DFT results

HSE06 run on UCuAs₂ in #129, biaxially strained by +0.5% in the (001) plane finished: DOS near E_F (about ±0.2 eV) = 0.269 states/eV per atom, spin polarization near the Fermi level = 36.88 %
r2SCAN run on Mg₅Bi(101̄0) surface in #189, 9.6 Å thick layer (remark: doubtful) finished: DOS near E_F (about ±0.2 eV) = 0.553 states/eV per atom
HSE06 run on KCaTa2O6 in Cmmm finished: DOS near E_F (about ±0.2 eV) = 0.134 states/eV per atom
r2SCAN+rVV10 run on Ti₂VMoN₂ in #44, uniaxial strain ε = -1% along [001] finished: DOS near E_F (about ±0.2 eV) = 0.644 states/eV per atom, elastic strain energy = 0.716 meV per atom, uniaxial tensile stress (negative in compression) = -1.963 GPa
HSE06 run on TaReMoP₃ in #8 finished: DOS near E_F (about ±0.2 eV) = 0.328 states/eV per atom
GAM run on LaYFe₂Ge₂Si₄ in #38 finished: DOS near E_F (about ±0.2 eV) = 0.428 states/eV per atom
vdW-DF-cx run on Ti₃NbC₂N₂ in #160, uniaxial strain ε = -4.5% along [112̄0] finished: DOS near E_F (about ±0.2 eV) = 0.363 states/eV per atom
r2SCAN+SOC run on Ti₂ZnGe₃ in #38, (100) biaxial strain, ε_∥ = +2%, ε_⊥ = 0 finished: DOS near E_F (about ±0.2 eV) = 0.485 states/eV per atom, elastic strain energy = 9.653 meV per atom, mean in-plane stress σ_∥ (positive = tensile) = 4.691 GPa
PBEsol run on HfMoN₂ in #123 finished: DOS near E_F (about ±0.2 eV) = 0.623 states/eV per atom, average v_F = 5.110 10⁵ m/s
HSE12s run on CaMgCu2As2 in P-3m1, on the lattice of CaMgCu2P2 finished: DOS near E_F (about ±0.2 eV) = 0.026 states/eV per atom
PBEsol run on Co2NiAl5 in I4mm, (100) surface, 9.9 Å film finished: DOS near E_F (about ±0.2 eV) = 0.515 states/eV per atom
r2SCAN+SOC run on YAu₂Si₂ in #139 finished: DOS near E_F (about ±0.2 eV) = 0.231 states/eV per atom
rVV10 run on Sn2SSeTe2 in R3m finished: DOS near E_F (about ±0.2 eV) = 0.695 states/eV per atom
PBEsol run on ScAgAlSn in #47, using the ScAgGaSn cell parameters finished: DOS near E_F (about ±0.2 eV) = 0.344 states/eV per atom, average v_F = 7.195 10⁵ m/s, polarization-averaged intraband plasma energy = 5.300 eV, direction-averaged ρλ = 14.05 10⁻¹⁶ Ω m²
LDA run on NiAs-type PtSn in P63/mmc finished: DOS near E_F (about ±0.2 eV) = 0.357 states/eV per atom, average v_F = 9.814 10⁵ m/s
PBEsol run on Nb₄N₃ in #166 finished: DOS near E_F (about ±0.2 eV) = 0.454 states/eV per atom, Voigt–Reuss–Hill shear modulus = 125.8 GPa, Hill-averaged Young's modulus = 329.3 GPa, single-crystal elastic constant C11 = 465.8 GPa, single-crystal elastic constant C12 = 149.0 GPa, single-crystal elastic constant C13 = 233.1 GPa